DFT (r2SCAN) run on Fe3CoP8 [P2/m, monoclinic] finished: volume of the conventional unit cell = 151.8 Å³, number of formula units Z = 1
DFT (PBEsol) run on MgCd4Se3Te2 [R3m, rhombohedral] finished: unit cell volume (hexagonal axes, 30 atoms) = 903.8 Å³, volume per atom = 30.13 Å³
r2SCAN+U run on TbGaO3 [Pnma] finished: volume of the conventional unit cell = 220.6 Å³, number of formula units Z = 4
r2SCAN+U run on Cu2CoScO5 [Pna2_1, orthorhombic] finished: volume of the unit cell (Z = 4) = 389.5 Å³
PET-OMat-S (machine-learned potential) run on BaSrLa2I10 [C2, monoclinic] finished: cell volume V = 1142 Å³, number of atoms in the cell = 28
r2SCAN+U run on InGaV2O6 [Pnma, orthorhombic] finished: unit-cell volume = 455.2 Å³, number of atoms in the cell = 40, volume per atom = 11.38 Å³
PBE+D3(BJ) run on arsenic selenide (As2Se3) [C2/m, monoclinic] finished: cell volume V = 457.9 Å³, number of atoms in the cell = 20, volume per atom = 22.90 Å³
HSE06+D3 run on gallium(II) sulfide (GaS) [R-3m, rhombohedral] finished: unit cell volume (hexagonal axes, 12 atoms) = 250.8 Å³
HSEsol+SOC run on SnGeSi [P-3m1, trigonal] finished: conventional cell volume (Z = 2) = 149.8 Å³
DFT (PBE) run on Pd2Ni2GeSi3 [Pm, monoclinic] finished: unit cell volume (8 atoms) = 112.2 Å³
PET-OMAD-S (machine-learned potential) run on Pb3SnTe3S [Cm, monoclinic] finished: volume of the conventional unit cell (32 atoms) = 985.7 Å³
DFT (PBEsol) run on TlHHfF6 [P1, triclinic] (remark: doubtful) finished: unit-cell volume (9 atoms) = 163.8 Å³
r2SCAN+rVV10 run on K2NiVSe4 [Fddd, orthorhombic] finished: volume of the unit cell = 1695 Å³, number of formula units Z = 8, volume per atom = 26.49 Å³
DFT (PBE) run on CsMo3S3 [P63/m] finished: cell volume V (14 atoms) = 349.3 Å³, volume per atom = 24.95 Å³
DFT (r2SCAN) run on Y4RuNi3 [P4/mmm, tetragonal] finished: unit cell volume = 153.8 Å³, number of formula units Z = 1, volume per atom = 19.23 Å³
SevenNet-l3i5+D3(BJ) (machine-learned potential) run on B3 zinc oxide finished: unit cell volume (Z = 4) = 97.05 Å³, volume per atom = 12.13 Å³
hybrid DFT (HSE06) run on TlRbBi2S4 [C2] finished: unit cell volume (Z = 2) = 520.3 Å³, volume per atom = 32.52 Å³
DFT (r2SCAN) run on Li2CaSnSe4 [I-42m, tetragonal] finished: volume of the unit cell = 397.3 Å³, number of atoms in the cell = 16, volume per atom = 24.83 Å³
DFT (r2SCAN) run on Pd4P [I4_1/a, tetragonal] finished: conventional cell volume = 296.4 Å³, number of formula units Z = 4
DFT (r2SCAN) run on SrSmNiO4 [I4mm, tetragonal] finished: unit cell volume = 172.9 Å³, number of formula units Z = 2
PET-OMat-S (machine-learned potential) run on Cd5ZnS5Te [Cm, monoclinic] finished: volume of the conventional unit cell = 582.7 Å³, number of formula units Z = 2
PET-OMAD-S (machine-learned potential) run on RuRh [P-6m2, hexagonal] finished: volume of the conventional unit cell = 26.75 Å³, number of formula units Z = 1
DFT (PBEsol) run on ScAlN2 [R-3m, rhombohedral] finished: unit cell volume (hexagonal axes) = 117.7 Å³, number of formula units Z = 3, volume per atom = 9.806 Å³
MACE-MPA-0 (a learned potential that was trained on PBE), at its own relaxed structure and not DFT's run on antifluorite rubidium monoxide finished: cell volume V = 317.6 Å³, number of formula units Z = 4, volume per atom = 26.47 Å³